DFT results

Crystal & Symmetry & Theory & Lowest zone-center optical phonon frequency (negative if imaginary) [cm⁻¹] \\
\hline
chalcopyrite silver indium disulfide & I$\bar{4}$2d, no. 122 & HISS & 42.30 \\